Cu15Al4Ge (P4/mmm, #123) / r2SCAN meta-GGA / g(EF): 0.26 per eV per atom
Ni3InAs (Pbcm) / r2SCAN meta-GGA / g(EF): 0.49 per eV per atom
Na2Tl7 (P-31m, #162) / r2SCAN meta-GGA / g(EF): 0.37 per eV per atom
Ba3Gd2O7 (I4/mmm, #139) / r2SCAN meta-GGA / g(EF): 0.12 per eV per atom
Pt3AuB (R-3m, #166) / r2SCAN meta-GGA / g(EF): 0.32 per eV per atom
CoSn2 (cobalt distannide) (Cmce, #64) / r2SCAN meta-GGA / g(EF): 0.34 per eV per atom
CrRu6Ga5 (Cmmm, #65) / r2SCAN meta-GGA / g(EF): 0.76 per eV per atom
PdGeSb (P21/c, #14) / r2SCAN meta-GGA / g(EF): 0.12 per eV per atom
Sc6PdIn3 (P21/m, #11) / r2SCAN meta-GGA / g(EF): 0.74 per eV per atom
SrAg2BSe4 (I222, #23) / r2SCAN meta-GGA / g(EF): 0.36 per eV per atom
SrRh2As2 (P4/nmm) / r2SCAN meta-GGA / g(EF): 0.51 per eV per atom
Ag8AuF6 (P-3, #147) / r2SCAN meta-GGA / g(EF): 0.11 per eV per atom
MoAlP (I4mm) / r2SCAN meta-GGA / g(EF): 0.082 per eV per atom
Ba2Pt4In3 (Cmce) / r2SCAN meta-GGA / g(EF): 0.40 per eV per atom
HfFeIn5 (P4/mmm, #123) / r2SCAN meta-GGA / g(EF): 0.41 per eV per atom
La2Mg4RuIr (Amm2, #38) / r2SCAN meta-GGA / g(EF): 0.76 per eV per atom